First-principles data

At the r²SCAN level, monoclinic BaNa2O6Si2 in P2_1 shows an energy above the ground-state hull of 8 meV per atom, a cohesive energy per atom of 5.64 eV atom⁻¹ and a density of 3.60 g/cc.
According to r²SCAN+U+rVV10, orthorhombic Cl5LiMnTl2 in Cmc2_1 has an energy above the ground-state hull of 26 meV per atom, a density of 4.72 g/cc and a formation energy per atom including spin-orbit coupling of -1.474 eV atom⁻¹.
According to r²SCAN+rVV10, BiSnBS4 in P21 has an energy above the ground-state hull of 0.0 meV per atom, a cohesive energy per atom of 4.01 eV atom⁻¹, a density of 4.76 g/cc and a formation energy per atom including spin-orbit coupling of -0.451 eV atom⁻¹.
At the r²SCAN level, rhombohedral BiCsLi6O6 in R-3m shows an energy above the ground-state hull of 0.0 meV per atom, a cohesive energy per atom of 3.92 eV atom⁻¹, a density of 5.11 g/cc and a formation energy per atom including spin-orbit coupling of -1.778 eV atom⁻¹.
According to r²SCAN+rVV10, rhombohedral GeInSe in R-3m has an energy above the ground-state hull of 6 meV per atom, a cohesive energy per atom of 3.57 eV atom⁻¹ and a density of 5.41 g/cc.
According to r²SCAN+rVV10, monoclinic Ba2NpS6U in P2_1/c has an energy above the ground-state hull of 0.0 meV per atom, a cohesive energy per atom of 5.53 eV atom⁻¹, a density of 5.61 g/cc and a formation energy per atom including spin-orbit coupling of -2.138 eV atom⁻¹.
According to r²SCAN+U, monoclinic Ca2MnO8Ta2 in C2/c has an energy above the ground-state hull of 78 meV per atom, a density of 6.33 g/cc and a formation energy per atom including spin-orbit coupling of -3.117 eV atom⁻¹.
At the r²SCAN level, tetragonal Li4N2Yb in I4_1/amd shows an energy above the ground-state hull of 58 meV per atom, a cohesive energy per atom of 3.20 eV atom⁻¹, a density of 4.39 g/cc and a formation energy per atom including spin-orbit coupling of -0.652 eV atom⁻¹.
According to r²SCAN, Li5PaS5 in C2/m has an energy above the ground-state hull of 33 meV per atom, a cohesive energy per atom of 4.25 eV atom⁻¹, a density of 3.16 g/cc and a formation energy per atom including spin-orbit coupling of -1.617 eV atom⁻¹.
At the r²SCAN+rVV10 level, tetragonal Cl3CsI in I4/mmm shows an energy above the ground-state hull of 94 meV per atom, a cohesive energy per atom of 2.35 eV atom⁻¹, a density of 3.15 g/cc and a formation energy per atom including spin-orbit coupling of -1.124 eV atom⁻¹.
At the r²SCAN+rVV10 level, C26H22Br2N2O2 in P-1 shows an energy above the ground-state hull of 205 meV per atom, a cohesive energy per atom of 5.11 eV atom⁻¹ and a density of 1.72 g/cc.
According to r²SCAN+U, rhombohedral Br6CeIn2K in R3 has an energy above the ground-state hull of 43 meV per atom and a density of 3.71 g/cc.
According to r²SCAN, monoclinic HfKO3Rb in C2/c has an energy above the ground-state hull of 7 meV per atom, a cohesive energy per atom of 5.45 eV atom⁻¹, a density of 5.07 g/cc and a formation energy per atom including spin-orbit coupling of -2.702 eV atom⁻¹.
According to r²SCAN+U, tetragonal Br8FeLi6 in I4/mmm has an energy above the ground-state hull of 5 meV per atom and a density of 3.72 g/cc.
At the r²SCAN+U level, SrMnF4 in I4/mcm shows an energy above the ground-state hull of 47 meV per atom and a density of 4.17 g/cc.
According to r²SCAN+rVV10, monoclinic ClKPaTe2 in P2_1/m has an energy above the ground-state hull of 38 meV per atom, a cohesive energy per atom of 4.32 eV atom⁻¹, a density of 5.01 g/cc and a formation energy per atom including spin-orbit coupling of -1.501 eV atom⁻¹.
According to r²SCAN+rVV10, Na3Pm3HfS8 in R-3m (remark: 4f levels left out) has an energy above the ground-state hull of 29 meV per atom, a density of 4.27 g/cc and a formation energy per atom including spin-orbit coupling of -2.029 eV atom⁻¹.
At the r²SCAN level, rhombohedral AgO6SbSr3 in R-3c shows an energy above the ground-state hull of 0.0 meV per atom, a cohesive energy per atom of 4.86 eV atom⁻¹, a density of 5.98 g/cc and a formation energy per atom including spin-orbit coupling of -2.322 eV atom⁻¹.
At the r²SCAN+rVV10 level, monoclinic As2In2Sr in P2/m shows an energy above the ground-state hull of 13 meV per atom, a cohesive energy per atom of 3.46 eV atom⁻¹ and a density of 5.57 g/cc.
According to r²SCAN, tetragonal NpO10Pu4 in I4/m has an energy above the ground-state hull of 0.0 meV per atom, a cohesive energy per atom of 6.66 eV atom⁻¹, a density of 11.56 g/cc and a formation energy per atom including spin-orbit coupling of -3.636 eV atom⁻¹.
At the r²SCAN+rVV10 level, triclinic CdIn2Se2Te2 in P1 shows an energy above the ground-state hull of 9 meV per atom, a cohesive energy per atom of 3.02 eV atom⁻¹, a density of 5.61 g/cc and a formation energy per atom including spin-orbit coupling of -0.582 eV atom⁻¹.
According to r²SCAN+rVV10, C9H3F5O2 in P-1 has an energy above the ground-state hull of 306 meV per atom, a cohesive energy per atom of 5.26 eV atom⁻¹ and a density of 2.02 g/cc.
At the r²SCAN+rVV10 level, monoclinic Ce2K3NaS6 in C2/m shows an energy above the ground-state hull of 0.0 meV per atom, a cohesive energy per atom of 4.43 eV atom⁻¹ and a density of 3.20 g/cc.
According to r²SCAN+rVV10, monoclinic BrF3Tl2 in C2/m has an energy above the ground-state hull of 7 meV per atom, a cohesive energy per atom of 3.19 eV atom⁻¹, a density of 7.02 g/cc and a formation energy per atom including spin-orbit coupling of -1.663 eV atom⁻¹.
At the r²SCAN+U level, Rb3NpF6 in P21/c shows an energy above the ground-state hull of 49 meV per atom and a density of 4.56 g/cc.
At the r²SCAN level, monoclinic LiNa3O6Ti2 in C2/m shows an energy above the ground-state hull of 0.0 meV per atom, a cohesive energy per atom of 5.32 eV atom⁻¹ and a density of 3.58 g/cc.
According to r²SCAN, tetragonal ordered Ba0.5Ca0.5F2 in I4_1/amd has an energy above the ground-state hull of 55 meV per atom, a cohesive energy per atom of 5.43 eV atom⁻¹ and a density of 4.26 g/cc.
At the r²SCAN level, orthorhombic S4SrTb2 in Pnma (remark: 4f levels left out) shows an energy above the ground-state hull of 0.0 meV per atom and a density of 5.11 g/cc. Experiment gives S4SrTb2 (Pnma) a density of 5.16 g/cm³ (CaFe2O4 type, X-ray density).
According to r²SCAN+rVV10, triclinic C9H9ClN2O2 in P-1 has an energy above the ground-state hull of 315 meV per atom, a cohesive energy per atom of 4.84 eV atom⁻¹ and a density of 1.62 g/cc.
According to r²SCAN+U, tetragonal AlMoO6Sr2 in I4/mmm has an energy above the ground-state hull of 0.0 meV per atom and a density of 5.62 g/cc.
According to r²SCAN+rVV10, rhombohedral As2K4Zn in R-3m has an energy above the ground-state hull of 0.0 meV per atom, a cohesive energy per atom of 2.21 eV atom⁻¹ and a density of 2.47 g/cc.
At the r²SCAN+rVV10 level, monoclinic Br5GaSn in Cc shows an energy above the ground-state hull of 53 meV per atom, a cohesive energy per atom of 2.82 eV atom⁻¹, a density of 4.05 g/cc and a formation energy per atom including spin-orbit coupling of -0.828 eV atom⁻¹.